Computed values

Sb2Te3 on SnSe2 was studied in HSE06 with r2SCAN's spin-orbit shift (remark: unreliable, as it has next to no gap), where its calculated lower sheet's gap equals 1.45 eV and its calculated upper sheet's gap equals 0.718 eV.

BN on HfS3 was studied in HSE06 with r2SCAN's spin-orbit shift, where its calculated lower sheet's gap equals 1.94 eV and its calculated upper sheet's gap equals 5.65 eV.

Within HSE06 with r2SCAN's spin-orbit shift, InSe on PtSeS is found to have a calculated lower sheet's gap of 2.11 eV and a calculated upper sheet's gap of 2.39 eV.

Within HSE06 with r2SCAN's spin-orbit shift, monolayer PtTe2 stacked on monolayer Mo0.75W0.25S2 is found to have a calculated lower sheet's gap of 2.064 eV and a calculated upper sheet's gap of 0.646 eV.